{"formula": "WTiS2Se2", "sg": "P-6m2", "xc": "r²SCAN+D3(BJ)", "lowest optical phonon frequency at Γ (imaginary shown as negative) [cm^-1]": 23.16}
{"formula": "Ru₅Si₃(110)/hexagonal NbN(10-11) junction", "xc": "r²SCAN+rVV10", "work of separation [J/m²]": 4.58, "shortest distance across the interface [Å]": 2.03, "ΔΦ (Ru₅Si₃ relative to NbN) [eV]": 1.10}
{"formula": "Cu2MnAlTe4", "sg": "I-42m", "xc": "r²SCAN+rVV10", "PDOS(EF) of copper 3d orbitals per eV per atom of Cu": 0.36, "PDOS(EF) of manganese 3d orbitals per eV per atom of Mn": 0.15, "PDOS(EF) of aluminum 3p orbitals per eV per atom of Al": 0.045, "PDOS(EF) of tellurium 5s orbitals per eV per atom of Te": 0.007, "PDOS(EF) of tellurium 5p orbitals per eV per atom of Te": 0.45}
{"formula": "VCr4Al", "sg": "P4/mmm", "case": "(101) surface, 10.9 Å film", "xc": "PBEsol", "N(E) within ~0.2 eV of EF [states/eV per atom]": 0.918, "spin polarization near EF [%]": 3.33, "maximum spin magnetic moment on a single atom [μB]": 0.380}
{"formula": "InAl7N8", "sg": "Cm", "xc": "r²SCAN", "atomic volume [Å^3/atom]": 11.0}
{"formula": "PtTe", "sg": "R-3m", "xc": "PBE", "longitudinal elastic wave velocity [km s⁻¹]": 2.69, "shear-wave speed [km s⁻¹]": 1.41, "Debye temp. [K]": 158}
{"formula": "CaPbHfNbO6", "sg": "P4/nmm", "xc": "MACE-MPA-0 (machine-learned potential)", "atomic volume [Å^3/atom]": 13.8}
{"formula": "BiCuIn₂", "sg": "R3m", "case": "at 3 gigapascals", "xc": "PBEsol", "atomic volume [Å^3/atom]": 22.9}